InGa₂BAs₄ (R3m), (0001) biaxial strain, ε = -2.4% / DFT-PBEsol / frequency of the lowest Γ-point optical mode (negative values denote imaginary frequencies) 36.85 cm^-1
In5PAs2Sb2 (Imm2), +1.2% shear strain between [100] and [001] / DFT-PBEsol / frequency of the lowest Γ-point optical mode (negative values denote imaginary frequencies) 37.22 cm^-1
MgScTiCSn (Pmmm), +2.25% axial strain along [010] at fixed cross-section / DFT-r2SCAN / frequency of the lowest Γ-point optical mode (negative values denote imaginary frequencies) 119.2 cm^-1
Zn₂HfO₄ (C2/m), (010) biaxial strain, ε = +1% / MACE-MPA-0+D3(BJ) (machine-learned potential) / frequency of the lowest Γ-point optical mode (negative values denote imaginary frequencies) 87.53 cm^-1
BeCu₂BrCl₃ (Cm), (010) biaxial strain, ε = -2.4% / DFT-HSE06 / frequency of the lowest Γ-point optical mode (negative values denote imaginary frequencies) 50.91 cm^-1
Nb₆Cu₃Ag (Amm2) / DFT-PBEsol / frequency of the lowest Γ-point optical mode (negative values denote imaginary frequencies) 59.09 cm^-1
HP-LaPdSn / DFT-HSE06 / frequency of the lowest Γ-point optical mode (negative values denote imaginary frequencies) 81.96 cm^-1
CsBrF₆ (R3̄m), +2.25% biaxial (112̄0) strain at constant perpendicular cell length / PET-OMat-S+D3(BJ) (machine-learned potential) / frequency of the lowest Γ-point optical mode (negative values denote imaginary frequencies) -35.02 cm^-1